DFT results

r²SCAN gives ordered Mg<sub>0.625</sub>Hg<sub>0.375</sub> [P6<sub>3</sub>/mcm, hexagonal] a ħω_p (intraband, unscreened) of 5.35 eV, a minimum unscreened plasma energy over polarizations of 5.15 eV, a lowest bulk plasmon energy of 10.13 eV, a −ε′/ε″ (633 nm) of 1.2, a solar energy absorption of an opaque layer of 19 % and a T<sub>lum</sub> (film thickness 10 nm) of 18 %.
r²SCAN gives Sc5CSe4 [I4/mmm] a ħω_p (intraband, unscreened) of 3.77 eV, a minimum unscreened plasma energy over polarizations of 1.18 eV, a lowest bulk plasmon energy of 1.77 eV, an energy width of the transparent range above the plasmon of 0.00 eV, a solar energy absorption of an opaque layer of 57 % and a T<sub>lum</sub> (film thickness 10 nm) of 59 %.
r²SCAN predicts that TiTa<sub>5</sub>Nb<sub>4</sub> [C2/m, monoclinic] has a ħω_p (intraband, unscreened) of 5.73 eV, a minimum unscreened plasma energy over polarizations of 5.52 eV, a lowest bulk plasmon energy of 21.16 eV, a −ε′/ε″ (633 nm) of 0.42, a solar energy absorption of an opaque layer of 31 % and a T<sub>lum</sub> (film thickness 10 nm) of 35 %.
r²SCAN gives Sc2Al [I4/mmm] a ħω_p (intraband, unscreened) of 3.47 eV, a minimum unscreened plasma energy over polarizations of 3.11 eV, a lowest bulk plasmon energy of 13.66 eV, a −ε′/ε″ (633 nm) of 0.55, a solar energy absorption of an opaque layer of 43 % and a T<sub>lum</sub> (film thickness 10 nm) of 37 %.
r²SCAN predicts that Ba<sub>2</sub>Au<sub>15</sub>In<sub>2</sub> [R-3m, rhombohedral] has a ħω_p (intraband, unscreened) of 4.11 eV, a minimum unscreened plasma energy over polarizations of 3.57 eV, a −ε′/ε″ (633 nm) of 0.84, a solar energy absorption of an opaque layer of 32 %, a T<sub>lum</sub> (film thickness 10 nm) of 38 % and a spectral width of the hyperbolic regime of 0.00 eV.
r²SCAN gives Mg<sub>2</sub>Rh<sub>3</sub>In<sub>3</sub> [Immm, orthorhombic] a ħω_p (intraband, unscreened) of 4.46 eV, a minimum unscreened plasma energy over polarizations of 3.27 eV, a lowest bulk plasmon energy of 14.67 eV, a −ε′/ε″ (633 nm) of 0.03, a solar energy absorption of an opaque layer of 44 % and a T<sub>lum</sub> (film thickness 10 nm) of 30 %.
r²SCAN predicts that La<sub>2</sub>Cu<sub>4</sub>Al<sub>3</sub>Sn [P-4m2, tetragonal] has a ħω_p (intraband, unscreened) of 4.48 eV, a minimum unscreened plasma energy over polarizations of 3.66 eV, a lowest bulk plasmon energy of 12.93 eV, a −ε′/ε″ (633 nm) of 0.08, a solar energy absorption of an opaque layer of 40 % and a T<sub>lum</sub> (film thickness 10 nm) of 28 %.
r²SCAN gives LaCuON [P4/nmm] a ħω_p (intraband, unscreened) of 1.74 eV, a minimum unscreened plasma energy over polarizations of 0.23 eV, a lowest bulk plasmon energy of 13.10 eV, a solar energy absorption of an opaque layer of 73 %, a T<sub>lum</sub> (film thickness 10 nm) of 70 % and a spectral width of the hyperbolic regime of 0.11 eV.